First-principles data

DFT-PBEsol gives AlGa₃O₆ [Cm] a unit-cell volume of 204.7 Å³ and a number of formula units Z of 2.
DFT-PBEsol gives Ca₈Y [I4/mmm] a unit cell volume (18 atoms) of 707.6 Å³ and a volume per atom of 39.31 Å³.